Computed values

BiPaS<sub>4</sub> (C2/m, #12) was studied in r²SCAN+rVV10, where its K/G equals 1.80, its longitudinal speed of sound equals 3.05 km s⁻¹, its transverse acoustic velocity equals 1.72 km s⁻¹, its average acoustic velocity equals 1.92 km s⁻¹, its Debye characteristic temperature equals 190 K and its minimum lattice contribution to the thermal conductivity equals 0.40 W/mK. Y<sub>6</sub>GeC<sub>2</sub>S<sub>3</sub> (C2/m, #12) was studied in r2SCAN (remark: metallic, and in good metals electrons carry most of the heat), where its K/G equals 1.43, its longitudinal speed of sound equals 6.11 km s⁻¹, its transverse acoustic velocity equals 3.68 km s⁻¹, its average acoustic velocity equals 4.06 km s⁻¹, its Debye characteristic temperature equals 441 K and its minimum lattice contribution to the thermal conductivity equals 1.0 W/mK. Sc<sub>3</sub>IrGa<sub>3</sub>Sn<sub>2</sub> (P-62m, #189) was studied in r2SCAN (remark: metallic, and in good metals electrons carry most of the heat), where its K/G equals 1.67, its longitudinal speed of sound equals 4.73 km s⁻¹, its transverse acoustic velocity equals 2.73 km s⁻¹, its average acoustic velocity equals 3.03 km s⁻¹, its Debye characteristic temperature equals 335 K and its minimum lattice contribution to the thermal conductivity equals 0.78 W/mK. Within r2SCAN, Cu2MnSnSeS3 (Cm) is found to have a K/G of 2.81, a longitudinal speed of sound of 4.67 km s⁻¹, a transverse acoustic velocity of 2.29 km s⁻¹, an average acoustic velocity of 2.58 km s⁻¹, a Debye characteristic temperature of 277 K and a minimum lattice contribution to the thermal conductivity of 0.67 W/mK. Within r2SCAN, LaMg<sub>11</sub>Al (C2/m, #12) (remark: metallic, and in good metals electrons carry most of the heat) is found to have a K/G of 1.28, a longitudinal speed of sound of 6.10 km s⁻¹, a transverse acoustic velocity of 3.77 km s⁻¹, an average acoustic velocity of 4.16 km s⁻¹, a Debye characteristic temperature of 433 K and a minimum lattice contribution to the thermal conductivity of 0.93 W/mK. Within r2SCAN, La<sub>3</sub>Au<sub>4</sub>Al<sub>2</sub> (C2/m, #12) (remark: metallic, and in good metals electrons carry most of the heat) is found to have a K/G of 4.00, a longitudinal speed of sound of 3.34 km s⁻¹, a transverse acoustic velocity of 1.45 km s⁻¹, an average acoustic velocity of 1.63 km s⁻¹, a Debye characteristic temperature of 169 K and a minimum lattice contribution to the thermal conductivity of 0.42 W/mK. Within r2SCAN, Ca4AgAu3 (Pmm2) (remark: metallic, and in good metals electrons carry most of the heat) is found to have a K/G of 2.59, a longitudinal speed of sound of 3.26 km s⁻¹, a transverse acoustic velocity of 1.65 km s⁻¹, an average acoustic velocity of 1.85 km s⁻¹, a Debye characteristic temperature of 187 K and a minimum lattice contribution to the thermal conductivity of 0.42 W/mK. AlSiP<sub>3</sub> (Pnma, #62) was studied in r2SCAN, where its K/G equals 1.34, its longitudinal speed of sound equals 8.13 km s⁻¹, its transverse acoustic velocity equals 4.97 km s⁻¹, its average acoustic velocity equals 5.49 km s⁻¹, its Debye characteristic temperature equals 626 K and its minimum lattice contribution to the thermal conductivity equals 1.5 W/mK.